{"compound": "trigonal BaSb2O6", "space_group": "P-31m", "method": "AFQMC on cohesion (against r2SCAN)", "correction by AFQMC to the cohesive energy [eV per atom]": -0.04}
{"compound": "rhombohedral TiSn(BO3)2", "space_group": "R-3", "method": "AFQMC on cohesion (against r2SCAN)", "correction by AFQMC to the cohesive energy [eV per atom]": -0.08}